Computed values

When tetragonal LiMgVF6 [P42nm] is calculated with r2SCAN+U, the cell volume is 194.0 Å³ and the number of atoms in the cell is 18.

We ran HSE06+D3 on monoclinic C4H4O2 [P21] and found that its unit cell volume is 203.7 Å³ and its number of formula units Z is 2.